Simulation summary

Formula  Space group  Case  Method  Remark  Work function φ [eV]  experiment
NSc2(10-14)  No. 166  -  r²SCAN+rVV10  -  2.82  -
BNTi2(10-12)  No. 164  -  r2SCAN  -  3.68  -
C3HfNb2(10-10)  No. 164  d_slab = 11.0 Å  LDA  -  4.46  -
BiScS2  C2/c  (10-1) surface  r²SCAN+rVV10  -  4.36  -
MoNi2Ru2(110)  No. 107  d_slab = 5.5 Å  PBEsol  -  4.82  -
Ta2Ru  P4/mmm  (110) surface, 9.0 Å film  r2SCAN  -  4.52  -
BaMn2Sn2(101)  No. 139  top layer a half-occupied layer of Ba, then Mn  r2SCAN  -  2.36  -
copper diselenide(10-10)  No. 194  d_slab = 9.8 Å  r2SCAN  -  5.23  -
Ga4NiZn(102)  No. 123  without spin polarization  PBEsol  -  4.24  -
Ga3In7(01-1)  No. 2  top layer In, then In and Ga  r2SCAN  -  3.97  -
AuNaPd2Si2(101)  No. 74  -  r2SCAN  -  4.50  -
CrNbSi(20-21)  No. 189  -  r2SCAN  -  4.29  -
Pt3W(201)  No. 59  -  r2SCAN  -  5.30  -
α-scandium(11-20)  -  -  r2SCAN  -  3.19  Sc (hcp, P63/mmc): work function = 3.5 eV
RuSi2(100)  No. 12  -  r2SCAN  -  4.64  -
La2Pd6B  R-3m  (0001) surface  r2SCAN  -  3.77  -
Sc6Bi5Te  C2/m  (131) surface, ending in Sc6Bi5Te over Sc6Bi5Te  r²SCAN+rVV10  -  3.91  -
Al4GePt(101)  No. 123  d_slab = 3.4 Å  BLYP  doubtful  3.49  -
AlAuNiZr(11-20)  No. 164  d_slab = 10.6 Å  LDA  -  4.32  -
IrSiY2(010)  No. 38  d_slab = 4.1 Å  r2SCAN  -  2.98  -
Ba2BiIr3O12(20-1)  No. 12  top layer Ba, then O  r2SCAN  -  4.65  -
AuOY3(010)  No. 62  -  r²SCAN+rVV10  -  3.14  -
Mo2NbTi2(01-18)  No. 166  -  r2SCAN  -  4.16  -
HfN2Sc2(10-11)  No. 166  top layer a half-occupied layer of Hf, then Sc  r2SCAN  -  3.44  -
Al2GaMg2(001)  No. 10  d_slab = 6.9 Å  PBEsol  doubtful  4.06  -
BaGa3(10-11)  No. 194  d_slab = 3.6 Å  PBEsol  -  3.78  -
Co5Ni2Rh(100)  No. 59  d_slab = 10.1 Å  HSE06  -  4.49  -
LaPt5(10-10)  No. 191  top layer LaPt, then Pt  r2SCAN  -  3.50  -
ReTc2Si  P4/mmm  (102) surface  r2SCAN  -  4.81  -
Ba2GeLaSe5(010)  No. 36  top layer Se, then Se  r²SCAN+rVV10  -  4.59  -
GaNiTb(100)  No. 62  top layer Tb, then Tb  r2SCAN  -  3.02  -
MgZr3Co2  P4/mmm  (110) surface, 4.3 Å film  HSE06  -  3.53  -